DFT results

a-Se71Ge29 by r²SCAN with HSE06's shift (remark: a learned potential made the glass) => n (λ = 1550 nm) 2.397
Ga1 La1 O1 S2 (Pca2_1, #29) by DFT-r2SCAN => gravimetric heat capacity at constant volume (298 K) 0.381 J g⁻¹ K⁻¹
Y7NiS5 (Cmcm) by DFT-r2SCAN => yttrium 4d occupation number per atom 2.1, nickel 3d occupation number per atom 8.8, centre of gravity of the occupied Ni 3d states with respect to the Fermi energy -1.80 eV, sulfur 3p occupation number per atom 4.6, centre of gravity of the occupied S 3p states with respect to the Fermi energy -5.40 eV
Ba1 Mo1 O8 P2 (P-3, #147) by r²SCAN+U => elastic modulus c15 -0.4 GPa
ordered Ba2Sn0.75Ge0.25P2 (P1, #1) by DFT-PBEsol (remark: doubtful) => orientationally averaged effective hole mass (harmonic average) 0.538 m_e
L12 NbRh3 (100) contact on α-Mg3Sb2 (0001) by r²SCAN+rVV10 with HSE06 band edges (remark: this method failed a lab check: a barrier's change between two metals on one substrate) => Schottky barrier Φn -0.417 eV, Schottky barrier Φp 0.934 eV
a-Ta2O5-ZrO2-TiO2 (20.3 mol% ZrO2 and 10.2 mol% TiO2, balance Ta2O5) by DFT-r2SCAN (remark: a learned potential made the glass) => static dielectric constant ε0 17.672
MgCd3O4 (Cmmm) by DFT-r2SCAN => highest polar LO phonon frequency 533 1/cm